Compound  Space group  Method  Remark  Result
C13H9N3O5  P21  r²SCAN+rVV10  -  electrons per atom (filled shells, C 2p) 2.7; band centre from the valence band top (filled shells, C 2p) -4.72 eV; electrons per atom (filled shells, H 1s) 0.7; band centre from the valence band top (filled shells, H 1s) -5.87 eV; electrons per atom (filled shells, O 2p) 4.4; band centre from the valence band top (filled shells, O 2p) -3.45 eV
AlCo2Mn  No. 221  PET-OMat-S (machine-learned potential)  -  shear modulus (Hill average) 94.23 GPa; Young's modulus (Hill average) 241.8 GPa; highest zone-centre vibration of the computed cell 377.2 cm⁻¹; energy relative to the Fm-3m order 36.50 meV/atom; Poisson's ratio (Hill average) 0.283; longitudinal speed of sound in a polycrystal 6.589 km/s
Rh3La2Ca2  No. 166  r²SCAN  -  mean Bader basin volume (Ca) 15.9 Å³; mean Bader basin volume (La) 22.3 Å³; mean Bader basin volume (Rh) 31.3 Å³
ZrAl3 on 3C-SiC(001)  -  r²SCAN with HSE06 band edges  this method failed its lab check  electron barrier 0.47 eV; hole barrier 1.75 eV